Simulation summary

[r²SCAN] double perovskite Ba2LuIrO6: N(EF) = 0.30 per eV per atom